First-principles data

compound	symmetry	theory	volume of the conventional unit cell [Å³]	number of atoms in the cell
C30H22N2S6	P-1	r2SCAN+rVV10	617.4	60